Within DD-RSH-CAM, selenium on the arsenic site in arsenic(III) selenide in No. 62 (Wyckoff site 4c, atomic coordinates 0.37, 0.25, 0.96) (remark: The perfect crystal gains by a distortion that a defect or a carrier set off in another calculation, so it is probably unstable at 0 K, and these numbers are for the undistorted form) is found to have a transition level (+1/-1) above E$_v$ of 0.75 eV and a transition level (+1/-1) below E$_c$ of 0.46 eV.
Within PBE0, a fluorine–hydrogen defect pair ($\mathrm{F_{O}}$–$\mathrm{H_{i}}$) in monoclinic zirconium oxide in No. 14 (remark: at or just beyond a band edge in HSE06) is found to have a transition level (0/-2) above E$_v$ of 5.69 eV and a transition level (0/-2) below E$_c$ of 0.28 eV.